* Ag3SbS4 (Pmn2_1, no. 31), (100)-oriented surface, top layer AgS, then AgSbS2, from the bulk band edges: HSE06 VBM depth below vacuum 6.23 eV
* strontium hafnate (SrHfO3) (Pnma, no. 62), (010)-oriented surface, top layer SrO, then O, from the bulk band edges: HSE06 VBM depth below vacuum 5.10 eV
* Sr2Pb (Pnma, no. 62), (001)-oriented surface, t_film = 10.1 Å: HSE06 VBM depth below vacuum 2.69 eV
* ZnAlNO (Pca2_1, no. 29), (100)-oriented surface, t_film = 5.5 Å: r²SCAN VBM depth below vacuum 5.59 eV